Simulation summary

| Compound | Space group | Theory | Result |
|---|---|---|---|
| hcp vanadium | P6$_{3}$/mmc, hexagonal | SCAN | cell volume 26.95 Å³; number of atoms in the cell 2 |
| NaLaO$_{2}$ (sodium lanthanum oxide) | R3m, rhombohedral | PET-MAD-S 1.6 (machine-learned potential) | unit cell volume (hexagonal axes) 207.4 Å³; number of atoms in the cell 12 |
| SnSi$_{3}$C$_{2}$Ge$_{2}$ | P3m1, trigonal | PET-OMat-S (machine-learned potential) | unit cell volume 138.5 Å³; number of formula units Z 1; volume per atom 17.31 Å³ |
| Ba2SrSnH8 | P4mm | PBE+D3(BJ) | unit-cell volume 183.1 Å³; number of formula units Z 1 |
| NiCoTe$_{4}$ | P2/m, monoclinic | r2SCAN+rVV10 | unit cell volume 136.0 Å³; number of formula units Z 1 |
| CuAgIn2Se2Te2 | P1 | PBEsol | cell volume V (8 atoms) 226.5 Å³ |
| wurtzite ZnSe | P63mc | PBE+D3(BJ) | volume of the unit cell (Z = 2) 93.19 Å³ |
| ZrTi$_{2}$N$_{3}$ | P2/m, monoclinic | MACE-MPA-0 (machine-learned potential) | unit cell volume 126.8 Å³; number of atoms in the cell 12; volume per atom 10.57 Å³ |
| NaBSe$_{2}$ | I-42d, tetragonal | PBEsol+D3(BJ) | volume of the unit cell (16 atoms) 297.0 Å³ |
| WSbO$_{5}$ | P1, triclinic | r2SCAN+rVV10 | conventional cell volume 698.9 Å³; number of atoms in the cell 56 |
| Ir$_{4}$N | Pm-3m, cubic | LDA | unit cell volume (Z = 1) 64.07 Å³ |
| RbCu$_{2}$TaTe$_{4}$ | P2, monoclinic | HSE06 | unit cell volume (8 atoms) 284.6 Å³ |